r2SCAN+U predicts that Bi₂CoO₆ (P4₂/mnm) has a magnetic moment per formula unit of 0.00 μB.
r2SCAN meta-GGA gives NaRh₃Ga₂ (P6/mmm) a magnetic moment per formula unit of 0.00 μB.
revTPSS gives CoNiCu (P4/nmm) a magnetic moment per formula unit of 2.20 μB.
r2SCAN meta-GGA gives Rb2LaNb2O7 (Cmcm) a magnetic moment per formula unit of 0.00 μB.
r2SCAN meta-GGA predicts that La₃Re₂O₁₀ (C2/m) has a magnetic moment per formula unit of 0.00 μB.
r2SCAN meta-GGA predicts that pyrochlore Cd₂Ru₂O₇ has a magnetic moment per formula unit of 0.00 μB.
r2SCAN meta-GGA predicts that Cd₂UO₅ (C2/c) has a magnetic moment per formula unit of 0.00 μB.
DFT (PBEsol) predicts that CoAg (R3̄m) (remark: another spin order may be lower) has a magnetic moment per formula unit of 1.76 μB.
r2SCAN+U gives Cu₂Mn₃O₈ (C2/m) (remark: the magnetic order is undecided) a magnetic moment per formula unit of 0.00 μB.
r2SCAN meta-GGA predicts that CoNiPt2 (P4/mmm) has a magnetic moment per formula unit of 3.73 μB.
r2SCAN meta-GGA gives VCrMnAl (F4̄3m) a magnetic moment per formula unit of 3.01 μB.
HSE06+D3 predicts that NaH₂SI (Pmma) has a magnetic moment per formula unit of 0.00 μB.
r2SCAN meta-GGA predicts that Zr₂V₂Rh (I4/mmm) has a magnetic moment per formula unit of 0.00 μB.
r2SCAN meta-GGA gives EuMoON₂ (P1) a magnetic moment per formula unit of 6.8 μB.
DFT (PBE) predicts that NiB₂S₂ (P3̄m1) has a magnetic moment per formula unit of 0.00 μB.
DFT (PBE) predicts that NaZnSn (P4/nmm) has a magnetic moment per formula unit of 0.00 μB.
HSEsol predicts that Ga₂SeS₂ (Cc) has a magnetic moment per formula unit of 0.00 μB.
r2SCAN meta-GGA gives BPO₄ (Pa3̄) a magnetic moment per formula unit of 0.00 μB.
r2SCAN meta-GGA gives Ti₂FeRh₉ (P4/mmm) a magnetic moment per formula unit of 3.30 μB.
r2SCAN meta-GGA gives Heusler Ru₂MnGe a magnetic moment per formula unit of 0.00 μB.
r2SCAN+rVV10 predicts that BaSrLaRuO₆ (R3) (remark: not the ground state) has a magnetic moment per formula unit of 3.0 μB.
r2SCAN meta-GGA predicts that Ni8CN (P4/mmm) (remark: another spin order may be lower) has a magnetic moment per formula unit of 3.83 μB.
r2SCAN meta-GGA gives BiCuF₆ (P2₁/c) a magnetic moment per formula unit of 0.00 μB.
r2SCAN meta-GGA gives Ni3Pt6InSn2Sb6 (Cmcm) a magnetic moment per formula unit of 0.00 μB.